At the DFT-PBE level, SiGe (space group R-3m) shows a unit-cell volume (hexagonal axes, 12 atoms) of 265.1 Å³ and a volume per atom of 22.09 Å³. At the DFT-r2SCAN level, orthorhombic Rb2KOCl (space group Cmcm) shows a unit-cell volume of 580.8 Å³ and a number of formula units Z of 4. According to r2SCAN+rVV10, orthorhombic KBeH3 (space group P2_12_12_1) has a unit-cell volume (20 atoms) of 259.6 Å³ and a volume per atom of 12.98 Å³. According to DFT-PBEsol, Mg2Cd4HgSe7 (space group R3m) has a unit-cell volume (hexagonal axes) of 1165 Å³, a number of formula units Z of 3 and a volume per atom of 27.75 Å³. At the r2SCAN+rVV10 level, monoclinic CuBrCl4 (space group C2/c) shows a unit-cell volume of 669.6 Å³ and a number of formula units Z of 4. According to r2SCAN+U, monoclinic MnCrO5 (space group C2/c) has a unit-cell volume of 350.8 Å³ and a number of atoms in the cell of 28. According to N12, monoclinic Ga2ScAl3N4P2 (space group Cm) has a unit-cell volume of 334.2 Å³ and a number of formula units Z of 2. According to DFT-PBE, orthorhombic MgAg3 (space group Imm2) has a unit-cell volume of 145.0 Å³ and a number of formula units Z of 2.